DFT results

VNiB (Cmcm); DFT-r2SCAN; mass density: 7.04 g/cm³; cohesive energy: 5.75 eV/atom; D(E$_F$): 0.609 per eV per atom
Zn2GaSe3I (P1); DFT-HSE06; calculated minimum direct band gap: 2.50 eV
HgMoF3 (Pm-3m); DFT-PBE; formation energy from the elements: -1.50 eV/atom
In$_2$ZrBr$_6$ (P4/mnc); vdW-DF-cx; V/N: 31.0 Å³/atom
SiGe (Pmma), under biaxial strain of -1% in the (001) plane; GW (G0W0@PBE); calculated electronic band gap: 0.73 eV [experimental value: Si0.5Ge0.5 (alloy, amorphous): optical gap 1.43 eV (film, hydrogenated a-Si,Ge:H, about 50 at.% Ge, magnetron sputtered, Tauc plot)]
fluorite-type AuIn$_2$, at p = 4 GPa; DFT-PBE; calculated electronic band gap: 0.00 eV [experimental value: AuIn2 (Fm-3m) at ambient pressure: band gap 0 eV (a metal, no gap)]
BaMg$_2$CoH$_7$ (P3m1); r²SCAN+rVV10; maximum local magnetic moment: 0.22 μ_B; spontaneous magnetization: 0.04 T; Fermi-level spin polarization magnitude: 13 %; energy advantage of parallel spin alignment over the best alternative arrangement: 17.2 meV per magnetic atom
ScYAl2N4 (R3m); RPBE; calculated smallest valence-to-conduction band gap at the same k-point: 1.345 eV
GaAlF$_6$ (Imma); DFT-r2SCAN; mass density: 2.94 g/cm³; formation energy with respect to competing phases: 20 meV atom⁻¹; cohesive energy: 4.83 eV/atom
Cu$_2$Mn$_3$F$_{10}$ (P$\bar{1}$); r²SCAN+U; formation energy from the elements: -2.47 eV/atom
GST-124 (R3m), two-dimensional structure, 1 ML; DFT (LDA); cleavage energy: 0.42 J m⁻²
HfBe (Cmmm); PET-OMAD-S (machine-learned potential); V/N: 14.8 Å³/atom